First-principles data

monoclinic KSeO₂Cl (P2₁/m); r²SCAN; volume 22.4 Å³/atom
CdS0.875Te0.125/Zn0.1875Mg0.8125Se on InP(001); HSE06 + spin-orbit coupling; electron barrier from the first layer into the second 1.067 eV; hole barrier from the first layer into the second 0.527 eV; computed first layer's gap 1.626 eV; computed second layer's gap 3.220 eV
orthorhombic ordered Sn₀.₅Ge₀.₅O₂ (Cmmm), O vacancy defect (Vac_O), 4i site at (0, 0.32, 0); r2SCAN with HSE06 band edges; unpaired electrons (charge +2) 0.00; unpaired electrons (charge +1) 1; unpaired electrons (charge 0) 0.00
orthorhombic V₂O(PO₄)₂ (Pnma); r2SCAN+U shifted to the HSE06 gap; computed onset above band gap 0.00 eV; onset of direct absorption at 10 per μm 2.60 eV; direct absorption at 589 nm 0.00 per μm; efficiency of an ideal solar cell 0.5 μm thick by direct absorption 10.8 %
triclinic Na₆BiF₁₂ (P1̄); HSE06; computed least direct gap 2.82 eV; computed band gap with spin-orbit coupling 2.80 eV
monoclinic KBSe₃ (Cc); r2SCAN+rVV10; formation energy -0.64 eV/atom
monoclinic La₄N₂Te₂Se (C2/m); r2SCAN+rVV10; hole mass (at 3° from the normal to the bc plane) 0.32 m_e; hole mass (at 3° from c) 0.83 m_e; hole mass (along b) 4.6 m_e
tetragonal KIr₂F₁₁ (I4/mcm); r²SCAN; mean Bader charge (K) 0.94 e; mean Bader charge (Ir) 2.52 e; mean Bader charge (F) -0.54 e
orthorhombic Sr₃BiO₃Cl₃ (Pnma); r²SCAN; rms displacement along one axis at 0 K (Sr) 0.044 Å; rms displacement along one axis at 0 K (Bi) 0.034 Å; rms displacement along one axis at 0 K (O) 0.060 Å; rms displacement along one axis at 0 K (Cl) 0.064 Å
tetragonal Fe₆AlSn (P4/mmm); r²SCAN; electrons per atom (filled shells, Sn 5p) 3.3; band centre from the Fermi level (filled shells, Sn 5p) -4.27 eV
orthorhombic SrMg₂Pt (Cmcm); r²SCAN; elastic constant (C11) 76.4 GPa; elastic constant (C12) 29.5 GPa; elastic constant (C13) 40.8 GPa; elastic constant (C22) 57.7 GPa; elastic constant (C23) 25.3 GPa; elastic constant (C33) 76.7 GPa
orthorhombic HfPt₂Cu (Pmmn); r²SCAN; computed band gap with spin-orbit coupling 0.00 eV